Crystal  Space group  Functional  Remark  Result
PtV  Pm$\bar{3}$m  BLYP  -  volume of the unit cell 32.24 Å³; number of formula units Z 1
AlGaInAs$_{3}$  Cm  PBE  -  unit cell volume (Z = 4) 612.1 Å³
CrV$_{3}$Ti$_{2}$B$_{2}$C$_{4}$  Amm2  PBEsol  -  volume of the unit cell 218.2 Å³; number of formula units Z 2
C14 Mn$_{2}$Ta  -  r2SCAN  -  volume of the conventional unit cell 170.9 Å³; number of atoms in the cell 12
cristobalite SiO$_{2}$  P4$_{1}$2$_{1}$2  r2SCAN  -  unit cell volume (12 atoms) 171.7 Å³; volume per atom 14.31 Å³
cubic K2AgAsBr6  Fm-3m  r2SCAN+rVV10  -  cell volume V (Z = 4) 1239 Å³
Ti4PtAg  Cmmm  SevenNet-0 (machine-learned potential)  -  unit cell volume 201.6 Å³; number of formula units Z 2
Ga$_{5}$IrHf  P4/mmm  r2SCAN+D3(BJ)+SOC  -  unit-cell volume 116.2 Å³; number of atoms in the cell 7
Cs2La2CeS6  C2/m  r2SCAN+rVV10  -  volume of the conventional unit cell 750.0 Å³; number of formula units Z 2
Fe$_{2}$BaSe$_{3}$  Pnma  revPBE  -  unit-cell volume (24 atoms) 640.1 Å³
MoF$_{5}$  C2/m  PBEsol  it relaxed far from the starting structure  volume of the unit cell 910.6 Å³; number of formula units Z 8; volume per atom 18.97 Å³
Si$_{4}$CSn$_{3}$  Pmm2  r2SCAN  -  unit cell volume (8 atoms) 175.6 Å³
RbKTi4W10Bi2  P4/nmm  r2SCAN+rVV10  -  volume of the conventional unit cell 756.0 Å³; number of atoms in the cell 36
Bi$_{2}$Ba$_{2}$O$_{2}$Se$_{3}$  C2/m  r2SCAN+rVV10  -  unit cell volume 473.6 Å³; number of atoms in the cell 18
LiSrSF  P4/nmm  r2SCAN  -  cell volume V 140.0 Å³; number of atoms in the cell 8
PdRuMn$_{6}$N$_{2}$  P4/mmm  PBE  doubtful  volume of the conventional unit cell 116.9 Å³; number of atoms in the cell 10
TiFeCsO$_{4}$  F$\bar{4}$3m  r2SCAN  -  conventional cell volume 600.3 Å³; number of formula units Z 4
SnGe  I-4m2  PBEsol  -  conventional cell volume 90.44 Å³; number of formula units Z 2
SiZr$_{3}$O$_{8}$  R$\bar{3}$m  SevenNet-0 (machine-learned potential)  -  unit cell volume (hexagonal axes) 381.3 Å³; number of formula units Z 3
cubic Laves phase Al$_{2}$Y  -  PET-OMAD-S (machine-learned potential)  -  unit cell volume 474.5 Å³; number of atoms in the cell 24; volume per atom 19.77 Å³
CaCs$_{2}$H$_{4}$  I4/mmm  MACE-MPA-0+D3(BJ) (machine-learned potential)  -  cell volume V 311.8 Å³; number of atoms in the cell 14; volume per atom 22.27 Å³
W$_{2}$SiB$_{2}$  Pmmn  r2SCAN  -  unit-cell volume (10 atoms) 106.9 Å³
ZnCu$_{2}$GeS$_{4}$  P$\bar{4}$2m  PET-OMAD-S (machine-learned potential)  -  conventional cell volume (Z = 1) 145.3 Å³
Mg6Ir2Ag  P-3m1  HSE12s  -  volume of the unit cell (9 atoms) 152.8 Å³
GaInRb$_{2}$F$_{6}$  Fm$\bar{3}$m  r2SCAN  -  unit cell volume 716.0 Å³; number of formula units Z 4
Zr$_{2}$ZnN  R3m  vdW-DF2  -  conventional cell volume (hexagonal axes, 12 atoms) 209.6 Å³
Bi$_{3}$SbTe$_{6}$  R$\bar{3}$m  r2SCAN+rVV10  -  unit cell volume (hexagonal axes, 60 atoms) 2071 Å³
Sr2AuSb  I4/mmm  r2SCAN+D3(BJ)-ATM  -  cell volume (8 atoms) 240.5 Å³
orthorhombic PbCsBr$_{3}$  -  PBEsol  -  cell volume (Z = 4) 734.6 Å³
LiVSe2  P-3m1  r2SCAN  -  unit cell volume (4 atoms) 74.44 Å³
Au5ZnIn  Cmcm  r2SCAN  -  conventional cell volume (28 atoms) 507.9 Å³; volume per atom 18.14 Å³
RuMgB$_{2}$  Pnma  r2SCAN  -  cell volume V (Z = 4) 174.1 Å³